First-principles data

HSE predicts that SnNb2O6 (tin niobate) [No. 15] has a calculated minimum direct band gap of 2.649 eV.

HSE predicts that zincblende SiGe (under uniaxial strain of +1.2% in the [001] direction) has a calculated minimum direct band gap of 2.389 eV, an E_strain of 1.177 meV atom⁻¹ and a uniaxial stress (tension positive) of 1.480 GPa.

GW (G0W0@r²SCAN) predicts that HfGeN2O [No. 9] (under biaxial strain of -1.5% in the (001) plane) has a calculated minimum direct band gap of 4.935 eV.

HSE predicts that CaCd2Zn2Se5 [R3m] has a calculated minimum direct band gap of 1.733 eV.

RS-DDH+SOC predicts that NaSr2LaSe4 [No. 10] has a calculated minimum direct band gap of 2.542 eV.

sX-LDA gives a sheet of InGaSSe2 a calculated minimum direct band gap of 1.074 eV.

rev-vdW-DF2 predicts that InAlS2Se [No. 36] has a calculated minimum direct band gap of 1.483 eV.

DD-RSH-CAM gives Li2H4O2BrI [No. 25] (under uniaxial strain of +1% in the [001] direction) a calculated minimum direct band gap of 6.427 eV.

DD-r²SCANH predicts that HfTiNi2Si2 [No. 160] (under biaxial strain of -1.5% in the (0001) plane) has a calculated minimum direct band gap of 1.444 eV.

HSE06+D3(BJ) predicts that TeSe2 [No. 5] has a calculated minimum direct band gap of 1.090 eV, a Hill-averaged shear modulus G_H of 19.44 GPa, a Hill Young's modulus E_H of 47.72 GPa and a polycrystalline Poisson's ratio ν (Hill average) of 0.227.

PBEsol0 predicts that InGa2As2Sb [No. 156] (remark: doubtful) has a calculated minimum direct band gap of 0.229 eV.

HSE gives BaSnF6 (barium hexafluorostannate) [No. 225] ((111) biaxial strain, ε_∥ = +1.6%, ε_⊥ = 0) a calculated minimum direct band gap of 7.998 eV, an E_strain of 2.397 meV atom⁻¹ and an average in-plane stress (tensile positive) of 1.315 GPa.